Calculated properties

MgBe2Se3 (magnesium beryllium selenide) (Cc, #9) / r2SCAN / elastic stiffness constant C11: 123 GPa / elastic stiffness constant C12: 46.9 GPa / elastic stiffness constant C13: 33.3 GPa / elastic stiffness constant C22: 125 GPa / elastic stiffness constant C23: 37.6 GPa / elastic stiffness constant C33: 122 GPa
intermetallic CaY5Ru4 (P4/mmm, #123) / r2SCAN / electron occupation of the 4d subshell per yttrium atom: 2.0 / occupied Y 4d band centre relative to EF: -1.72 eV / electron occupation of the 4d subshell per ruthenium atom: 7.5 / occupied Ru 4d band centre relative to EF: -1.53 eV
wurtzite aluminum nitride (P63mc, #186), interstitial manganese atom (Mn(i)) / HSE06 / E(−1/0) - E_VBM: 5.21 eV / E_CBM - E(−1/0): 0.39 eV
Zn2WO4 (zinc tungsten oxide) (C2/c, #15), nitrogen incorporated on the oxygen sublattice (NO), 8f (0.15, 0.29, 0.68), growth conditions giving the lowest defect formation energy / r2SCAN with HSE06 band edges / defect formation energy at the valence band maximum (q = 0): 1.28 eV / defect formation energy at the valence band maximum (q = -1): 1.30 eV
T-yttrium tantalate, nitrogen incorporated on the oxygen sublattice (NO) / r2SCAN with HSE06 band edges (remark: further charges may be stable) / E_ZPL (electron capture, initial charge 0): 4.14 eV / structural relaxation energy after a defect of charge 0 captures an electron: 1.34 eV / mean phonon energy Eph for capture of an electron by the 0 charge state: 51 meV / lower-bound estimate of the Huang–Rhys parameter S for electron trapping in charge state 0: 26.3 / classical activation energy for non-radiative electron capture by a centre of charge 0: 1.45 eV / luminescence peak if a centre of charge 0 captures an electron radiatively: 2.79 eV
HgGeS (Pmmn) / HSE06 + spin-orbit coupling / S (undoped, τ ∝ 1/DOS, 300 K): -16 μV K⁻¹ / S (undoped, τ ∝ 1/DOS, 600 K): -19 μV K⁻¹ / S (undoped, τ ∝ 1/DOS, 900 K): -12 μV K⁻¹
LaCoAl3 (Pnma) / r2SCAN / electron occupation of the 3p subshell per aluminum atom: 2.1 / occupied Al 3p band centre relative to EF: -3.09 eV
KLiO (potassium lithium oxide) (Cmce, #64) / HSE06 / calculated Eg^dir: 4.124 eV
Y6P2NS3 (C2/m, #12) / r2SCAN / calculated energy band gap: 0.0 eV
La5V2O12 (C2), at 300 K / r2SCAN+U / 3rd-order/2nd-order force ratio in percent for thermal displacements with classical statistics: 15 / percent of heat-carrying phonon scattering due to four-phonon processes: 18 / tunnelling contribution as a percentage of thermal conductivity: 22
CaAlB3O7 (Cmme, #67) / GW (G₀W₀@r2SCAN) / calculated minimum direct energy gap: 8.80 eV / quasiparticle weight at the valence band maximum: 0.82 / quasiparticle weight at the conduction band minimum: 0.87
intermetallic Zr2NiPt (P21/m, #11) / r2SCAN / DOS(EF) (with SOC): 0.44 per eV per atom / cohesion energy calculated with SO coupling: 6.05 eV atom⁻¹
CsRbH2 (cesium rubidium hydride) (R3m, #160) / PBEsol / c13: 4.31 GPa / c33: 29.12 GPa / c44: 7.05 GPa / Voigt-Reuss-Hill Poisson ratio ν_VRH: 0.233 / polycrystalline P-wave velocity: 2.550 km s⁻¹ / transverse sound velocity vt of the polycrystalline aggregate: 1.505 km s⁻¹
Mg9Ge5 (magnesium germanide) (R-3, #148) / r2SCAN shifted to the HSE06 gap / calculated absorption edge offset above Eg: 0.54 eV / photon energy at which the direct absorption coefficient reaches 10 μm⁻¹: 1.18 eV / absorption coefficient at 589 nm from direct transitions: 69 per μm / theoretical maximum power conversion efficiency of a 0.5 μm thick solar cell from direct absorption: 5.8 %
intermetallic MnCo2Al3 (P4/mmm, #123) / PBEsol (remark: without LO-TO splitting) / maximum zone-center phonon frequency (no LO-TO splitting): 411 cm-1
intermetallic TaIrCu4 (F-43m, #216) / r2SCAN / V/N: 13 Å^3/atom
In7As2Sb5 (R3m, #160) / PBEsol / c44: 18.99 GPa / Voigt-Reuss-Hill Poisson ratio ν_VRH: 0.301 / empirical-model Hv: 3.143 GPa / polycrystalline P-wave velocity: 3.597 km s⁻¹ / transverse sound velocity vt of the polycrystalline aggregate: 1.919 km s⁻¹ / θD from elastic constants: 199.4 K
Zr2Nb4In (Cmmm) / r2SCAN+rVV10 / magnetic moment per atom: 0.0 μB per atom
BaSr3Ti4O12 (I4mm), O vacancy, site 8c at 0.25 0.25 0.51 / HSE06 (remark: further charges may be stable; By its imaginary polar vibration the perfect crystal would distort at 0 K, and these numbers are for the undistorted form) / E(+1/+2) - E_VBM: 3.46 eV / E_CBM - E(+1/+2): 0.00 eV
Nd2HfS5 (neodymium hafnium sulfide) (Pnma, #62) / r2SCAN / S a-axis RMS displacement at 298 K: 0.088 Å / rms displacement u_rms of S along [010] at T = 298 K: 0.080 Å / √⟨u_c²⟩ of S at 298 K: 0.081 Å
Cs2Li2GeO4 (P-1) / r2SCAN / Ge a-axis RMS displacement at 298 K: 0.085 Å / rms displacement u_rms of Ge along [010] at T = 298 K: 0.088 Å / √⟨u_c²⟩ of Ge at 298 K: 0.104 Å / O a-axis RMS displacement at 298 K: 0.112 Å / rms displacement u_rms of O along [010] at T = 298 K: 0.119 Å / √⟨u_c²⟩ of O at 298 K: 0.127 Å
AlNiF6 (aluminum nickel fluoride) (R-3, #148) / PBEsol+SOC / D(E) averaged from about 0.2 eV below to about 0.2 eV above EF: 0.669 states/eV per atom / maximum atom-resolved spin moment: 0.835 μ_B / maximum absolute local orbital moment: 0.051 μ_B
Ba2Au4Ge3Sb (P-4m2, #115) / r2SCAN (remark: metallic, and in good metals electrons carry most of the heat) / K/G: 3.13 / longitudinal acoustic velocity: 3.24 km s⁻¹ / shear sound velocity: 1.53 km s⁻¹ / vm: 1.73 km s⁻¹ / ΘD: 179 K / minimum lattice thermal conductivity: 0.42 W/m·K
intermetallic Yb2Cu2Al (Immm, #71) / r2SCAN / DOS(EF): 0.85 per eV per atom